ScIn<sub>2</sub> (Pnma, No. 62) / r2SCAN / ε<sub>2</sub> at 3 eV excluding the intraband (Drude) term: 15 / ε<sub>2</sub> at 5 eV excluding the intraband (Drude) term: 7.8
MgZrIn<sub>6</sub> (P4/mmm, No. 123) / r2SCAN / ε<sub>2</sub> at 3 eV excluding the intraband (Drude) term: 17 / ε<sub>2</sub> at 5 eV excluding the intraband (Drude) term: 3.7